Calculated properties

Formula & Symmetry & Theory & Weighted surface energy of the Wulff shape [J/m²] & Percentage of total facet area from the dominant form in the equilibrium morphology [%] & Particle flatness (Wulff model) & Degree of elongation of the equilibrium particle shape & Equilibrium crystal shape (ECS) sphericity Ψ & Formation energy of a 5-nanometer particle [eV atom⁻¹] \\
\hline
tetragonal V4ScDy3O16 & #115 & GGA-PBEsol & 0.67 & 67 & 1 & 1.75 & 0.83 & -2.977 \\
tetragonal Sn3Tl4Rh8Mg3 & #123 & r2SCAN meta-GGA & 0.73 & 57 & 2.79 & 1 & 0.76 & -0.298 \\